When Mg1 Ni1 P2 Ru1 in I4̄m2, tetragonal is calculated with r2SCAN, the cell volume V (10 atoms) is 139.1 Å³.
When B2 Be1 Fe1 Ni2 in Fmm2, orthorhombic is calculated with r2SCAN, the cell volume (24 atoms) is 199.2 Å³.
When Ga4 N3 Sb1 in P4̄3m, cubic is calculated with GFN1-xTB (tight binding), the cell volume V is 130.6 Å³ and the number of formula units Z is 1.
We ran HSE06 on Pd2 Sc1 Zn3 in P4mm, tetragonal and found that its unit cell volume (6 atoms) is 94.22 Å³.
We ran PBEsol on Ti2PdSi2 in Immm and found that its cell volume V is 146.9 Å³ and its number of atoms in the cell is 10.
We ran PBEsol on Ta4Nb3W in P4/mmm and found that its conventional cell volume is 138.4 Å³ and its number of atoms in the cell is 8.
We ran r2SCAN on L21 TiMn₂Al (remark: doubtful) and found that its unit-cell volume (16 atoms) is 220.6 Å³.
We ran r2SCAN on tetragonal GeP in I4mm and found that its unit cell volume is 71.38 Å³ and its number of atoms in the cell is 4.